Calculated properties

RbSbAsF7 (P21, monoclinic) was studied in r²SCAN+D3, where its unit-cell volume equals 356.8 Å³ and its number of formula units Z equals 2.